* trigonal Mn$_3$Zr$_2$Hf (P$\bar{3}$m1), no spin: DFT (LDA) (remark: doubtful: it includes the strain energy of another functional's geometry) energy referenced to the solution from a ferromagnetic initial guess -559.7 meV per Mn atom